DFT results

| compound | symmetry | method | result | observed |
|---|---|---|---|---|
| Ca2ZrTiSi2O10 | P-1 | r2SCAN shifted to the HSE06 gap | n(0) 1.86; high-frequency dielectric constant 3.46; n at 589 nm 1.89; optical anisotropy Δn in the long-wavelength limit 0.125; birefringence at a wavelength of 589 nm 0.140; Abbe no. 36 | - |
| Na3MnH7 | Fmm2 | r2SCAN shifted to the HSE06 gap | n(0) 1.76; high-frequency dielectric constant 3.11; n at 589 nm 1.80; optical anisotropy Δn in the long-wavelength limit 0.052; birefringence at a wavelength of 589 nm 0.053; direct optical absorption onset E_onset at 1 μm⁻¹ 3.87 eV | - |
| CaMn5Br12 | C2/m | r2SCAN+U+rVV10 shifted to the HSE06 gap | n(0) 1.92; high-frequency dielectric constant 3.68; n at 589 nm 1.96; optical anisotropy Δn in the long-wavelength limit 0.040; birefringence at a wavelength of 589 nm 0.044; Abbe no. 30 | - |
| Cu2TeI4 | I4/m | r2SCAN+rVV10 shifted to the HSE06 gap | n(0) 2.79; high-frequency dielectric constant 7.80; n at 589 nm 3.54; optical anisotropy Δn in the long-wavelength limit 0.701; birefringence at a wavelength of 589 nm 1.296; direct optical absorption onset E_onset at 1 μm⁻¹ 2.17 eV | - |
| C28H24N2O2S | C2 | r2SCAN+rVV10 shifted to the HSE06 gap | n(0) 1.79; high-frequency dielectric constant 3.21; n at 589 nm 1.84; optical anisotropy Δn in the long-wavelength limit 0.075; birefringence at a wavelength of 589 nm 0.080; Abbe no. 24 | - |
| K4YAc3O8 | R-3m | r2SCAN shifted to the HSE06 gap | n(0) 1.83; high-frequency dielectric constant 3.34; n at 589 nm 1.86; optical anisotropy Δn in the long-wavelength limit 0.076; birefringence at a wavelength of 589 nm 0.083; Abbe no. 36 | - |
| K4H3Cl | Cmmm | r2SCAN+rVV10 shifted to the HSE06 gap | n(0) 1.57; high-frequency dielectric constant 2.47; n at 589 nm 1.61; optical anisotropy Δn in the long-wavelength limit 0.001; birefringence at a wavelength of 589 nm 0.002; Abbe no. 23 | - |
| CsLiPdF6 | P312 | r2SCAN shifted to the HSE06 gap | n(0) 1.57; high-frequency dielectric constant 2.47; n at 589 nm 1.60; optical anisotropy Δn in the long-wavelength limit 0.012; birefringence at a wavelength of 589 nm 0.013; Abbe no. 33 | - |
| Li2AgCuS2 | Ibam | r2SCAN shifted to the HSE06 gap | n(0) 2.27; high-frequency dielectric constant 5.17; n at 589 nm 2.38; optical anisotropy Δn in the long-wavelength limit 0.014; birefringence at a wavelength of 589 nm 0.019; Abbe no. 16 | - |
| Ba4MgRe2O12 | R3m | r2SCAN shifted to the HSE06 gap | n(0) 2.18; high-frequency dielectric constant 4.74; n at 589 nm 2.27; optical anisotropy Δn in the long-wavelength limit 0.038; birefringence at a wavelength of 589 nm 0.041; Abbe no. 16 | - |
| RbTlCa2F6 | Fm-3m | r2SCAN shifted to the HSE06 gap with spin–orbit coupling | n(0) 1.58; high-frequency dielectric constant 2.49; n at 589 nm 1.60; Abbe no. 44; direct optical absorption onset E_onset at 1 μm⁻¹ 6.20 eV; calculated offset of the absorption onset above the band gap 0.01 eV | - |
| CsRb2Au3Sb2 | R-3m | r2SCAN+rVV10 shifted to the HSE06 gap | n(0) 2.94; high-frequency dielectric constant 8.63; n at 589 nm 3.92; optical anisotropy Δn in the long-wavelength limit 0.035; birefringence at a wavelength of 589 nm 0.011; direct optical absorption onset E_onset at 1 μm⁻¹ 1.70 eV | - |
| TbCu(SO4)(OH)3 | Pnma | r2SCAN shifted to the HSE06 gap | n(0) 1.64; high-frequency dielectric constant 2.70; n at 589 nm 1.66; optical anisotropy Δn in the long-wavelength limit 0.033; birefringence at a wavelength of 589 nm 0.037; Abbe no. 65 | - |
| C14H13NOS | P21 | r2SCAN+rVV10 shifted to the HSE06 gap | n(0) 1.82; high-frequency dielectric constant 3.32; n at 589 nm 1.88; optical anisotropy Δn in the long-wavelength limit 0.137; birefringence at a wavelength of 589 nm 0.166; Abbe no. 17 | - |
| TlAcI | R-3m | r2SCAN shifted to the HSE06 gap with spin–orbit coupling | n(0) 3.61; high-frequency dielectric constant 13.0; n at 589 nm 3.58; optical anisotropy Δn in the long-wavelength limit 0.641; birefringence at a wavelength of 589 nm 0.006; direct optical absorption onset E_onset at 1 μm⁻¹ 0.72 eV | - |
| CsYSe2 | P6_3/mmc | r2SCAN+rVV10 shifted to the HSE06 gap | n(0) 2.26; high-frequency dielectric constant 5.12; n at 589 nm 2.40; optical anisotropy Δn in the long-wavelength limit 0.055; birefringence at a wavelength of 589 nm 0.076; Abbe no. 12 | - |
| Tl3La2CeSe6 | C2/m | r2SCAN+rVV10 shifted to the HSE06 gap | n(0) 2.45; high-frequency dielectric constant 5.99; n at 589 nm 2.57; optical anisotropy Δn in the long-wavelength limit 0.005; birefringence at a wavelength of 589 nm 0.002; direct optical absorption onset E_onset at 1 μm⁻¹ 3.99 eV | - |
| C8HN4O2Rb | P21/c | r2SCAN+rVV10 shifted to the HSE06 gap | n(0) 1.93; high-frequency dielectric constant 3.71; n at 589 nm 2.22; optical anisotropy Δn in the long-wavelength limit 0.686; birefringence at a wavelength of 589 nm 1.271; direct optical absorption onset E_onset at 1 μm⁻¹ 2.38 eV | - |
| Tl3CoBr5 | I4/mcm | r2SCAN+U+rVV10 shifted to the HSE06 gap | n(0) 2.15; high-frequency dielectric constant 4.64; n at 589 nm 2.25; optical anisotropy Δn in the long-wavelength limit 0.039; birefringence at a wavelength of 589 nm 0.047; Abbe no. 17 | - |
| K3DyBi2Se6 | C2/m | r2SCAN+rVV10 shifted to the HSE06 gap | n(0) 2.72; high-frequency dielectric constant 7.38; n at 589 nm 3.04; optical anisotropy Δn in the long-wavelength limit 0.264; birefringence at a wavelength of 589 nm 0.415; direct optical absorption onset E_onset at 1 μm⁻¹ 2.94 eV | - |
| AgGaSiO4 | I-4 | r2SCAN shifted to the HSE06 gap | n(0) 1.69; high-frequency dielectric constant 2.86; n at 589 nm 1.71; optical anisotropy Δn in the long-wavelength limit 0.013; birefringence at a wavelength of 589 nm 0.014; Abbe no. 47 | - |
| SrBeGeO4 | I-4 | r2SCAN shifted to the HSE06 gap | n(0) 1.68; high-frequency dielectric constant 2.82; n at 589 nm 1.69; optical anisotropy Δn in the long-wavelength limit 0.013; birefringence at a wavelength of 589 nm 0.013; Abbe no. 59 | - |
| C11H9Cl2N3O5 | P-1 | r2SCAN+rVV10 shifted to the HSE06 gap | n(0) 1.79; high-frequency dielectric constant 3.20; n at 589 nm 1.84; optical anisotropy Δn in the long-wavelength limit 0.426; birefringence at a wavelength of 589 nm 0.484; Abbe no. 19 | - |
| TlCuIrBr6 | C2 | r2SCAN+rVV10 shifted to the HSE06 gap | n(0) 2.50; high-frequency dielectric constant 6.25; n at 589 nm 1.96; optical anisotropy Δn in the long-wavelength limit 0.259; birefringence at a wavelength of 589 nm 0.258; direct optical absorption onset E_onset at 1 μm⁻¹ 1.30 eV | - |
| RbHBrF | Cm | r2SCAN+rVV10 shifted to the HSE06 gap | n(0) 1.58; high-frequency dielectric constant 2.48; n at 589 nm 1.59; optical anisotropy Δn in the long-wavelength limit 0.094; birefringence at a wavelength of 589 nm 0.099; Abbe no. 46 | - |
| RbGdP4O12 | P21/c | r2SCAN shifted to the HSE06 gap | n(0) 1.58; high-frequency dielectric constant 2.51; n at 589 nm 1.59; optical anisotropy Δn in the long-wavelength limit 0.009; birefringence at a wavelength of 589 nm 0.009; Abbe no. 91 | - |
| defect chalcopyrite HgGa2Te4 | I-4 | r2SCAN shifted to the HSE06 gap with spin–orbit coupling | n(0) 3.13; high-frequency dielectric constant 9.80; n at 589 nm 3.90; optical anisotropy Δn in the long-wavelength limit 0.029; birefringence at a wavelength of 589 nm 0.082; direct optical absorption onset E_onset at 1 μm⁻¹ 1.40 eV | - |
| double perovskite Ba2MnMoO6 | Fm-3m | r2SCAN+U shifted to the HSE06 gap | n(0) 2.25; high-frequency dielectric constant 5.08; n at 589 nm 2.37; direct optical absorption onset E_onset at 1 μm⁻¹ 2.66 eV; calculated offset of the absorption onset above the band gap 0.28 eV; direct optical absorption onset E_onset at 10 μm⁻¹ 3.92 eV | - |
| VO(SO4)·6H2O | P-1 | r2SCAN+U+rVV10 shifted to the HSE06 gap | n(0) 1.56; high-frequency dielectric constant 2.45; n at 589 nm 1.58; optical anisotropy Δn in the long-wavelength limit 0.141; birefringence at a wavelength of 589 nm 0.151; Abbe no. 60 | VOSO4(H2O)6 (stanleyite): refractive index 1.519 (orthorhombic) |
| CoO2 | C2/m | r2SCAN+U+rVV10 shifted to the HSE06 gap | n(0) 2.85; high-frequency dielectric constant 8.15; n at 589 nm 3.21; optical anisotropy Δn in the long-wavelength limit 0.689; birefringence at a wavelength of 589 nm 0.868; direct optical absorption onset E_onset at 1 μm⁻¹ 2.77 eV | - |
| BiH4Cl | P2_1/m | r2SCAN+rVV10 shifted to the HSE06 gap | n(0) 2.75; high-frequency dielectric constant 7.55; n at 589 nm 2.52; optical anisotropy Δn in the long-wavelength limit 1.273; birefringence at a wavelength of 589 nm 0.992; direct optical absorption onset E_onset at 1 μm⁻¹ 0.84 eV | - |
| SrCaLaBiO6 | Pc | r2SCAN shifted to the HSE06 gap | n(0) 1.99; high-frequency dielectric constant 3.98; n at 589 nm 2.04; optical anisotropy Δn in the long-wavelength limit 0.031; birefringence at a wavelength of 589 nm 0.033; Abbe no. 26 | - |